Computed values

r²SCAN's bands with HSE06's correction to the gap (with spin-orbit coupling) run on ordered Sr2AgHg0.5Cd1.5V3O12 (C2/c), temperature: 300, doping: 20 finished: theoretical band gap with spin-orbit coupling, negative for an overlap = 3.63 eV